BaZnSbF (P4/nmm, #129) / r²SCAN + SOC (remark: The undoped crystal's own electrons and holes change the coefficient by 10 μV/K or more up to 10²⁰ per cm³ at 300 K, up to 10²⁰ at 600 K and up to 10²¹ at 900 K, and the second set's often at heavier doping and lower temperature too. Those values, of which some even have their sign reversed, hang on the overlap, and on giving electrons and holes the same relaxation time. r2SCAN can close a real gap) / undoped thermopower at 300 K with ∇T along a: -7 μV K⁻¹ / undoped thermopower at 600 K with ∇T along a: 0 μV K⁻¹ / undoped thermopower at 900 K with ∇T along a: 4 μV K⁻¹
WGe2 (I4/mmm) / HSE06 + SOC / undoped thermopower at 300 K with ∇T along a: 4 μV K⁻¹ / undoped thermopower at 600 K with ∇T along a: 10 μV K⁻¹ / undoped thermopower at 900 K with ∇T along a: 17 μV K⁻¹ / intrinsic Seebeck coefficient along the c axis at 300 K: -21 μV K⁻¹ / intrinsic Seebeck coefficient along the c axis at 600 K: -47 μV K⁻¹ / intrinsic Seebeck coefficient along the c axis at 900 K: -69 μV K⁻¹